First-principles data

| Crystal | Symmetry | Functional | Remark | Result |
|---|---|---|---|---|
| Zn₃CdSSe₂Te | P1, no. 1 | DFT (PBEsol) | - | unit cell volume 193.1 Å³; number of atoms in the cell 8 |
| AlMo₃₁O₄₈ | R3, no. 146 | r²SCAN+U | - | unit cell volume (hexagonal axes) 2861 Å³; number of formula units Z 3 |
| TiNbCo₅Pt | Pmm2, no. 25 | DFT (PBEsol) | - | unit cell volume 95.27 Å³; number of formula units Z 1 |
| Mg2GeO4 | Fd-3m | hybrid DFT (HSE06) | - | unit cell volume (56 atoms) 559.9 Å³ |
| CSi3 | Cmme | DFT (r2SCAN) | - | unit cell volume (16 atoms) 263.3 Å³; volume per atom 16.45 Å³ |
| CoO | Cmc2₁, no. 36 | MACE-MPA-0 (machine-learned potential) | doubtful: it relaxed to a cell whose proportions differ from the given one's by over 8% | unit cell volume 99.56 Å³; number of atoms in the cell 8 |
| AuSbO₂ | R3̄m, no. 166 | AM05 | - | unit cell volume (hexagonal axes) 210.1 Å³; number of formula units Z 3 |
| ScGa₅N₆ | Cm, no. 8 | MACE-MPA-0 (machine-learned potential) | - | unit cell volume (24 atoms) 289.8 Å³ |
| In₃GaAs₄ | Amm2, no. 38 | PET-OMat-S+D3(BJ) (machine-learned potential) | - | unit cell volume 458.7 Å³; number of formula units Z 2 |
| ScFe₆Ga₆ | Immm, no. 71 | DFT (r2SCAN) | - | unit cell volume (Z = 2) 359.8 Å³ |
| FePSe₃ | R3̄, no. 148 | r²SCAN+rVV10 | doubtful: it relaxed to a cell whose proportions differ from the given one's by over 8% | unit cell volume (hexagonal axes, 30 atoms) 600.1 Å³; volume per atom 20.00 Å³ |
| La₂GaCu₃O₆ | C2/m, no. 12 | hybrid DFT (HSE06) | - | unit cell volume (24 atoms) 371.2 Å³ |
| Co₂MnSi | Pm3̄m, no. 221 | DFT (PBE) | - | unit cell volume 179.7 Å³; number of formula units Z 4; volume per atom 11.23 Å³ |
| Ba3SnO5 | P4/ncc | DFT (r2SCAN) | - | unit cell volume 691.6 Å³; number of atoms in the cell 36 |
| Ba₃Hf₂S₇ | I4/mmm, no. 139 | hybrid DFT (HSE06) | - | unit cell volume (Z = 2) 627.8 Å³ |
| W₃MoRu₂ | Cmmm, no. 65 | DFT (PBEsol) | - | unit cell volume 179.6 Å³; number of formula units Z 2; volume per atom 14.96 Å³ |